Calculated properties

Calculations on LuThRh8B8 (space group P-4m2, #115) with PBEsol, quasi-harmonic to first order, at constant pressure, with the electrons' part, if any yield a constant-pressure heat capacity at 300 K calculated with PBEsol of 380 J/(mol K).

Calculations on LuFe2B6 (space group Immm, #71) with PBEsol, quasi-harmonic to first order, at constant pressure, with the electrons' part, if any yield a constant-pressure heat capacity at 300 K calculated with PBEsol of 149.4 J/(mol K).

With PBEsol, quasi-harmonic to first order, at constant pressure, we obtain for KBe2(BO3)F2 (space group R32) a constant-pressure heat capacity at 300 K calculated with PBEsol of 144.9 J/(mol K).

With PBEsol, quasi-harmonic to first order, at constant pressure, we obtain for Ti4VSi3 (space group I4/mcm, #140) a constant-pressure heat capacity at 300 K calculated with PBEsol of 180.0 J/(mol K).